[r2SCAN+rVV10 with HSE06 band edges] RuIn3(001) [P4_2/mnm]/Rb2PtCl6(100) [Fm-3m]: valence offset (film less substrate) = 2.69 eV, conduction offset (film less substrate) = 0.230 eV
[r2SCAN+rVV10 with HSE06 band edges] MoSe2(0001) [P6_3/mmc]/Ta2O5(100) [C2/c]: valence offset (film less substrate) = 3.47 eV, conduction offset (film less substrate) = 0.188 eV